Simulation summary

NbMoSiC<sub>3</sub> [P3m1]
functional: r2SCAN
cell volume: 150.2 Å³
number of atoms in the cell: 12
volume per atom: 12.52 Å³

SBrCl3 [I-43m]
functional: r2SCAN+D4
conventional cell volume: 1144 Å³
number of atoms in the cell: 40
volume per atom: 28.59 Å³

MgZrO<sub>3</sub> [R-3c]
functional: MACE-MPA-0 (machine-learned potential)
conventional cell volume (hexagonal axes): 373.9 Å³
number of atoms in the cell: 30

KBe2H5 [C2]
functional: r2SCAN
conventional cell volume: 175.5 Å³
number of formula units Z: 2
volume per atom: 10.97 Å³

ScInC [R-3m]
functional: PBEsol
remark: doubtful: the cells may differ in a second way, such as a distortion that only some of them made, so their differences needn't come from the stated change
volume of the unit cell (hexagonal axes): 297.2 Å³
number of formula units Z: 6

O3-KCrS<sub>2</sub>
functional: PBEsol
unit cell volume (hexagonal axes): 235.1 Å³
number of atoms in the cell: 12
volume per atom: 19.59 Å³

cotunnite (PbCl<sub>2</sub>) [Pnma]
functional: r2SCAN
cell volume (12 atoms): 320.6 Å³

YInHfTe5 [Pm]
functional: r2SCAN+rVV10
volume of the conventional unit cell: 1657 Å³
number of atoms in the cell: 48
volume per atom: 34.52 Å³